Calculated properties

We ran r2SCAN+rVV10 on RhTe2 (Pnnm) and found that its net magnetic moment is 0.00 μB/formula unit.

When Ta2Mg2Ca2O9 (P-3c1, trigonal) is calculated with HSE, the net magnetic moment is 0.00 μB/formula unit.

We ran HLE17 on BiNiCe (F-43m, cubic) and found that its net magnetic moment is 1.07 μB/formula unit.

We ran r²SCAN on InGdSr2Te4 (I4/mmm, tetragonal) and found that its net magnetic moment is 0.00 μB/formula unit.

We ran r²SCAN on Sr3TiTaO7 (I4mm) (remark: the magnetic order is undecided) and found that its net magnetic moment is 0.69 μB/formula unit.

When Ti4O7 (C2/m, monoclinic) is calculated with r2SCAN+rVV10 (remark: the magnetic order is undecided), the net magnetic moment is 0.43 μB/formula unit.

When RbB2VO6 (Pmn21) is calculated with r²SCAN, the net magnetic moment is 0.00 μB/formula unit.

We ran PBEsol+SOC on thortveitite-type Mn2As2O7 (remark: not the ground state) and found that its net magnetic moment is 10.00 μB/formula unit.

We ran r²SCAN on Al14Co16SiB (Amm2, orthorhombic) and found that its net magnetic moment is 0.14 μB/formula unit.

We ran r²SCAN on Pd3Ca2 (Immm, orthorhombic) and found that its net magnetic moment is 0.00 μB/formula unit.

We ran r2SCAN+rVV10 on HgPb3Br6 (P21/m, monoclinic) and found that its net magnetic moment is 0.00 μB/formula unit.

When Co2H (I41/amd, tetragonal) is calculated with r²SCAN, the net magnetic moment is 3.2 μB/formula unit.

When MnRbSe2 (I-4m2, tetragonal) is calculated with PBEsol+SOC, the net magnetic moment is 4.00 μB/formula unit.

When TiVO4 (Pnc2) is calculated with GGA-PBEsol, the net magnetic moment is 1.00 μB/formula unit.

We ran DFT-LDA on GeV2C2Sn (P3m1, trigonal) (remark: doubtful: the cells may be in different spin or electronic states, so their differences needn't come from the stated change; another spin order may be lower) and found that its net magnetic moment is 1.11 μB/formula unit.

We ran r2SCAN+rVV10 on Eu2CaAsBr3 (P4/mmm, tetragonal) and found that its net magnetic moment is 14.0 μB/formula unit.

We ran GGA-PBE on FeLi2Se3 (Cm, monoclinic) and found that its net magnetic moment is 0.03 μB/formula unit.

We ran r²SCAN on fluorite-type TiH2 (remark: the magnetic order is undecided) and found that its net magnetic moment is 0.25 μB/formula unit.

When MnCdS2 (C2/m, monoclinic) is calculated with DFT-LDA, the net magnetic moment is 0.00 μB/formula unit.

When beta-Fe2O5P (I41/amd, tetragonal) is calculated with r2SCAN+rVV10, the net magnetic moment is 0.00 μB/formula unit.

When MnCs2I5Br (I4mm, tetragonal) is calculated with MS-PBEl (remark: another spin order may be lower), the net magnetic moment is 3.00 μB/formula unit.

When Ni6Pd (Immm, orthorhombic) is calculated with GGA-PBE (remark: another spin order may be lower), the net magnetic moment is 4.25 μB/formula unit.

When Mg11Ba2Tl2Sb2F34 (P-1, triclinic) is calculated with r²SCAN, the net magnetic moment is 0.00 μB/formula unit.

When MoTl2RbCl8 (P2/m, monoclinic) is calculated with r2SCAN+U+rVV10, the net magnetic moment is 0.00 μB/formula unit.

When KHgP (P63/mmc) is calculated with GGA-PBE, the net magnetic moment is 0.00 μB/formula unit.

We ran r2SCAN+rVV10 on U3AcCs4Se8 (R-3m, rhombohedral) and found that its net magnetic moment is 9.00 μB/formula unit.

When ScGeO5B (Pnnm, orthorhombic) is calculated with r²SCAN, the net magnetic moment is 0.00 μB/formula unit.

We ran r²SCAN on VTlCsF2Br4 (I-4m2, tetragonal) (remark: another spin order may be lower) and found that its net magnetic moment is 1.00 μB/formula unit.

We ran GGA-PBEsol on SnCu2SiF12 (P-1, triclinic) (remark: doubtful: two programs disagree under PBEsol) and found that its net magnetic moment is 0.00 μB/formula unit.

When Y7P3 (P63mc) is calculated with r2SCAN+rVV10, the net magnetic moment is 1.11 μB/formula unit.

When GdCu (Pm-3m) is calculated with GGA-PBE, the net magnetic moment is 0.00 μB/formula unit.

When Ni6FeCo2 (P-1, triclinic) is calculated with r²SCAN (remark: another spin order may be lower), the net magnetic moment is 10.87 μB/formula unit.